Calculated properties

Nb10Mo (C2/m) (at 2 GPa) was studied in r²SCAN, where its d$_{max}$ from Mo to its first coordination shell equals 2.837 Å and its (V − V$_0$)/V$_0$ equals -1.084 %.

MoPtGa (#65) (uniaxial strain ∥ [100]: -1%) was studied in r²SCAN, where its d$_{max}$ from Mo to its first coordination shell equals 2.942 Å and its average lateral strain equals 0.475 %.